Calculated properties

orthorhombic CoZnSn in Pnma, orthorhombic by r2SCAN -> size of the spin moment per cobalt atom with spin-orbit interaction included 0.74 μB
cubic Laves phase uranium dialuminide by MACE-MPA-0 (machine-learned potential) (remark: without LO-TO splitting) -> highest-frequency Γ mode without LO–TO splitting 390 cm⁻¹
monoclinic CuSe2Cl in P2_1/c, monoclinic by r2SCAN+rVV10 -> stiffness matrix element C44 9.7 GPa, stiffness matrix element C55 8.0 GPa, stiffness matrix element C66 26.2 GPa, stiffness matrix element C15 -1.8 GPa, stiffness matrix element C25 2.3 GPa, stiffness matrix element C35 -1.0 GPa
ZrSn3O8 in Immm by MACE-MPA-0 (machine-learned potential) -> heat of formation -2.21 eV per atom